LDA run on GaAl₂P₃ (space group Imm2, orthorhombic), [100] axis strained uniaxially by +2% finished: calculated band gap = 1.4 eV
r2SCAN+rVV10 run on cubic Mo₃Ga(100) on a hexagonal AlN(101̄0) substrate (remark: this method failed a lab check: work of separation) finished: work of separation = 2.92 J/m^2
r²SCAN run on CrTi2Se4 (space group C2/m) finished: magnetization M = 0.9 μ_B/atom
r²SCAN run on La₂ScIr₄Ga₃ (space group P4̄m2, tetragonal) finished: E_form = -0.9 eV atom⁻¹
r²SCAN run on brizziite (sodium antimonate) finished: static k value = 7
r2SCAN+rVV10 run on Sn₃SbAs (space group P3m1, trigonal) finished: theoretical density = 6.72 g/cc, crystal binding energy relative to isolated atoms = 3.23 eV atom⁻¹, DOS(E_F) = 0.423 per eV per atom
HSE06 run on Sr₃Fe₂O₄Cl₂ (space group I4/mmm, tetragonal) finished: calculated minimum direct energy gap = 3.46 eV
r2SCAN with HSE06 band edges run on Zn2WO4 (space group C2/c), Al on Zn's site finished: (1+/0) donor level above the valence band = 1.28 eV, (1+/0) donor level below the conduction band = 0.59 eV
r2SCAN+rVV10 run on ordered Mg₀.₅Zn₀.₅S (space group Pmn2₁, orthorhombic) finished: largest principal value of the r2SCAN BTE lattice thermal conductivity tensor at 300 K = 17.45 W m⁻¹ K⁻¹
GGA-PBEsol run on Ta₂V₃C₂N₃ (space group P6̄m2, hexagonal) (remark: without LO-TO splitting) finished: highest optical phonon frequency at Γ = 715 cm^-1
r2SCAN+rVV10 run on Hg0.364Mg0.636S (space group F-43m), random alloy finished: average Hg–S bond length = 2.55 angstrom, average Mg–S bond length = 2.44 angstrom
HSE06 run on HgGa₄P₄Se (space group R3m, rhombohedral), La_Hg finished: (1+/1-) transition level above the valence band = 1.49 eV, (1+/1-) transition level below the conduction band = 0.14 eV
r²SCAN run on MnCo3Al4 (space group P4/mmm) finished: theoretical density = 5.88 g/cc, formation energy with respect to competing phases = 35 meV/atom, crystal binding energy relative to isolated atoms = 4.42 eV atom⁻¹, DOS(E_F) = 0.24 per eV per atom
r2SCAN+rVV10 run on BaLaAuSeS₂ (space group Cmcm, orthorhombic) finished: energy separation between the two highest valence bands = 0.03 eV
r2SCAN+rVV10 run on CaScSb₂ (space group R3̄m, rhombohedral) finished: shear modulus μ = 17.4 GPa, elastic modulus (E) = 47.1 GPa, ν = 0.35, theoretical density = 4.81 g/cc, bulk modulus = 52.3 GPa, universal anisotropic index = 7.2
HSE06 run on Na₂MgSi (space group P6₃/mmc, hexagonal) finished: calculated band gap = 0.4 eV
HSE06 run on TaCr₂ (space group Fd3̄m, cubic), Na_Cr, sublattice concentration 1/16 finished: density of states within about 0.4 eV of the Fermi energy = 0.454 states/eV per atom
r²SCAN run on K₃Tb(PO₄)₂ (space group P2₁/m, monoclinic) finished: electron effective mass m_e* along the b direction = 0.56 m_0, m_e* (5° from [101]) = 0.72 m_0, m_e* (9° from [101̄]) = 0.78 m_0
r2SCAN+U run on NiSiF₆ (nickel fluosilicate) (space group R3̄, rhombohedral) finished: rms thermal displacement of Ni atoms parallel to c at 298 K = 0.074 angstrom, √⟨u_⊥c²⟩ of Ni at 298 K = 0.076 angstrom, rms thermal displacement of Si atoms parallel to c at 298 K = 0.068 angstrom, √⟨u_⊥c²⟩ of Si at 298 K = 0.072 angstrom, rms thermal displacement of F atoms parallel to c at 298 K = 0.097 angstrom, √⟨u_⊥c²⟩ of F at 298 K = 0.096 angstrom
r2SCAN+rVV10 run on α-Al(111) on an orthorhombic ScAlN₂(110) [wurtzite (10-10)] substrate, coincidence cell 3 finished: minimum atom–atom distance between film and substrate = 1.90 angstrom, interface dipole = 1.59 eV
rVV10 run on TiMoReS₆ (space group Cm, monoclinic), at a pressure of 4.5 GPa finished: mean atomic volume = 17 Å³/atom
r2SCAN, against HSE06's band edges run on zinc-blende Ge₀.₅Si₀.₅ (space group F4̄3m, cubic), Hᵢ finished: E_C − E_D = 0.63 eV, acceptor transition level relative to the valence band maximum = 0.47 eV, distance of the deepest charge transition level from the closer band edge = 0.47 eV, formation energy of interstitial H⁺ with the Fermi level at the valence band maximum = 1.72 eV
r²SCAN run on Na3Y2MnSe6 (space group C2/m) finished: plasma frequency = 0.56 eV, r.m.s. Fermi speed = 1.53 ×10⁵ m/s, product of resistivity and mean free path = 260 ×10⁻¹⁶ Ω m², lowest plasma frequency ω_p = 0.36 eV, ω_p,max = 0.63 eV, resistivity scaling figure of merit ρλ for the best axis = 197 ×10⁻¹⁶ Ω m²
HSE06 run on Mg₆GeO₈ (space group Fm3̄m, cubic), V_Mg finished: (2+/1+) double donor level above the valence band = 0.32 eV, (2+/1+) double donor level below the conduction band = 5.86 eV, (1+/1-) transition level above the valence band = 1.36 eV, (1+/1-) transition level below the conduction band = 4.82 eV, (1-/2-) double acceptor level above the valence band = 1.63 eV, (1-/2-) double acceptor level below the conduction band = 4.55 eV
r2SCAN + SOC run on Rb₅CuAs₂ (space group P6₃/mmc, hexagonal) finished: r2SCAN-calculated gap including spin-orbit effects = 0.36 eV
r2SCAN+rVV10 run on hexagonal Mg(0001) on a tetragonal FeNi(101) substrate finished: work of separation = 2.68 J/m^2, minimum atom–atom distance between film and substrate = 2.49 angstrom, contact potential difference (CPD) = -1.12 eV
r2SCAN+rVV10 run on ordered ZnTe₀.₅Se₀.₅ (space group P4̄m2, tetragonal), temperature: 300 finished: largest principal value of the r2SCAN BTE lattice thermal conductivity tensor at 300 K = 13.47 W m⁻¹ K⁻¹, direction-averaged phonon thermal conductivity of the isotopically pure crystal at 300 K from the Boltzmann transport equation with r2SCAN = 13.69 W m⁻¹ K⁻¹, Γ_4ph/Γ_total of heat-carrying phonons at 300 K (r2SCAN, BTE) = 17.3 %, phonon MFP at 50% of cumulative κ_L at 300 K from the Boltzmann transport equation with r2SCAN = 144.5 nm, κ_ph,a (300 K, r2SCAN BTE) = 13.47 W m⁻¹ K⁻¹, b-axis lattice thermal conductivity at 300 K from the Boltzmann transport equation with r2SCAN = 13.47 W m⁻¹ K⁻¹
r2SCAN+rVV10 run on K2NiF4-type cesium tetrachlorocadmate (space group I4/mmm, tetragonal) finished: ⟨q_Bader⟩(Cs) = 0.87 e, ⟨q_Bader⟩(Cd) = 1.22 e, ⟨q_Bader⟩(Cl) = -0.74 e
r2SCAN+rVV10 run on AgCuCl₄ (space group C2/c, monoclinic) finished: electron effective mass along the a axis = 0.86 m_0, electron effective mass m_e* along the b direction = 5.1 m_0
r2SCAN+rVV10 run on C9H9N3O4 (space group P-1) finished: m*_DOS (electrons) = 6.1 m_0, effective density of states in the conduction band at 300 K = 3.8e+20 cm⁻³, energy of the next conduction band above the lowest one = 0.23 eV, hole DOS effective mass = 19 m_0, VB effective density of states at 300 K = 2e+21 cm⁻³, energy separation between the two highest valence bands = 0.14 eV
r2SCAN+U run on LiMnBO₃ (lithium manganese borate) (space group P6̄, hexagonal), calculated at 300 K finished: median heat-carrier speed in the least thermally conductive direction = 3.3 km/s, median heat-carrier lifetime in the least thermally conductive direction = 16 ps
PBEsol+U run on SrLa₂IrO₆ (space group P2₁/c, monoclinic) finished: highest polar longitudinal optical phonon frequency = 631 cm^-1